Within r²SCAN, La6SbO12 [R-3] is found to have a states at the Fermi level per eV per atom of its element (La 5d) of 0.038, a states at the Fermi level per eV per atom of its element (La 4f) of 0.085, a states at the Fermi level per eV per atom of its element (Sb 5s) of 0.00, a states at the Fermi level per eV per atom of its element (Sb 5p) of 0.002 and a states at the Fermi level per eV per atom of its element (O 2p) of 0.81.
LaMg5Ni [Cmcm] was studied in r²SCAN, where its shear modulus equals 26.9 GPa, its Young's modulus equals 67.7 GPa, its Poisson ratio equals 0.26, its density equals 3.39 g/cm³, its hydrostatic bulk modulus equals 46.5 GPa and its universal anisotropy index equals 0.99.
Within r2SCAN+rVV10 with HSE06 band edges, 1:2 ordered perovskite Ba3MgNb2O9(11-20) with a tetragonal InGaAs2(100) [zincblende (110)] overlayer is found to have a valence offset (film less substrate) of 3.28 eV and a conduction offset (film less substrate) of -0.418 eV.
Within r2SCAN with spin–orbit coupling, GeP7 [P21/c] (remark: The undoped crystal's own electrons and holes change the coefficient by 10 μV/K or more up to 10¹⁹ per cm³ at 900 K, and the second set's often at heavier doping and lower temperature too. Those values hang on the gap, and on giving electrons and holes the same relaxation time. r2SCAN usually makes a gap too narrow. HSE06 gives these bands a gap of 1.12 eV) is found to have a undoped Seebeck coefficient (600 K) of 100 μV/K and a undoped Seebeck coefficient (900 K) of 94 μV/K.
Ag4TeS [Imma] was studied in r²SCAN, where its states at Fermi level with spin-orbit coupling equals 0.011 per eV per atom.
Within r2SCAN with spin–orbit coupling, WSe2 (tungsten diselenide) [P63mc] (remark: The undoped crystal's own electrons and holes change the coefficient by 10 μV/K or more up to 10¹⁸ per cm³ at 900 K, and the second set's often at heavier doping and lower temperature too. Those values hang on the gap, and on giving electrons and holes the same relaxation time. r2SCAN usually makes a gap too narrow. HSE06 gives these bands a gap of 1.46 eV) is found to have a undoped carriers of each sign (600 K) of 2.4e+15 per cm³ and a undoped carriers of each sign (900 K) of 1.8e+17 per cm³.
filled skutterudite CeRu4As12 (at T = 300 K) was studied in r²SCAN, where its frequency below which heat is carried (50%) equals 81 cm-1 and its frequency below which heat is carried (90%) equals 184 cm-1.
Within r²SCAN, Ti4GaSi7 [I-4m2] is found to have a resistivity times mean free path along worst axis of 57.6 ×10⁻¹⁶ Ω m².